First-principles data

## Al3 As3 In2 P2 (R3m)
PBE results
volume of the conventional unit cell (hexagonal axes): 739.4 Å³
number of formula units Z: 3

## C1 P1 Ti2 (P6_3/mmc)
r2SCAN results
volume of the conventional unit cell (8 atoms): 100.9 Å³

## Au1 Cu2 Ge1 Te4 (Aem2)
r2SCAN results
volume of the conventional unit cell: 877.5 Å³
number of formula units Z: 4

## titanium disilicide (P6_422)
r2SCAN results
volume of the conventional unit cell: 125.8 Å³
number of atoms in the cell: 9
volume per atom: 13.98 Å³

## Ag1 Al1 Zr6 (P4/mmm)
PBEsol results
volume of the conventional unit cell: 162.9 Å³
number of formula units Z: 1

## Ga1 In1 Po1 Se2 (Cc)
LDA results
volume of the conventional unit cell: 605.8 Å³
number of atoms in the cell: 20

## BaZnCu (P-6m2)
r2SCAN results
volume of the conventional unit cell: 79.06 Å³
number of formula units Z: 1

## CuCr4AlTe8 (F-43m)
PBE results
volume of the conventional unit cell: 1472 Å³
number of formula units Z: 4

## Tl2Sb2O(PO4)2 (P21)
r2SCAN results
volume of the conventional unit cell: 534.6 Å³
number of formula units Z: 2

## K1 S3 Si1 Tl1 (C2/m)
r²SCAN+rVV10 results
volume of the conventional unit cell (24 atoms): 635.0 Å³

## Co4 Ge4 Nb3 (Immm)
HSE06 results
volume of the conventional unit cell (22 atoms): 298.3 Å³
volume per atom: 13.56 Å³

## Si1 Sn3 (R3m)
MACE-MPA-0 (machine-learned potential) results
volume of the conventional unit cell (hexagonal axes, 12 atoms): 373.0 Å³

## O4 Ta1 Ti1 (P-42_1m)
MACE-MPA-0 (machine-learned potential) results
volume of the conventional unit cell (Z = 2): 137.8 Å³
volume per atom: 11.49 Å³

## HfTiNS (P63mc)
mBEEF results
volume of the conventional unit cell: 105.3 Å³
number of atoms in the cell: 8
volume per atom: 13.16 Å³

## ScGaTi2NbSbO12 (Cm)
r2SCAN results
volume of the conventional unit cell: 397.4 Å³
number of formula units Z: 2

## In11 N12 Y1 (Cm)
r²SCAN+rVV10 results
volume of the conventional unit cell: 751.7 Å³
number of atoms in the cell: 48

## As2 Cd1 Mg1 O8 Sr1 (R3)
PBEsol results
volume of the conventional unit cell (hexagonal axes, Z = 3): 489.2 Å³

## Co1 Mo1 Si4 (P4/mmm)
PBE results
volume of the conventional unit cell: 76.97 Å³
number of atoms in the cell: 6

## cristobalite-like germanium diselenide (I-42d)
r²SCAN+rVV10 results
volume of the conventional unit cell (Z = 4): 323.5 Å³
volume per atom: 26.96 Å³

## Li1 Si8 (R3m)
r2SCAN results
volume of the conventional unit cell (hexagonal axes, Z = 3): 498.1 Å³
volume per atom: 18.45 Å³

## Cs1 Cu2 P1 (I4_1/amd)
WC results
volume of the conventional unit cell (16 atoms): 463.1 Å³

## N2 Nb1 Ta1 (P-6m2)
PBEsol results
volume of the conventional unit cell (4 atoms): 42.61 Å³

## Bi2 Sb1 Se1 (R-3m)
r²SCAN+rVV10 results
volume of the conventional unit cell (hexagonal axes, Z = 3): 355.6 Å³

## MoBe4Cd3Sn8P16 (I-4)
r²SCANh results
volume of the conventional unit cell: 1418 Å³
number of atoms in the cell: 64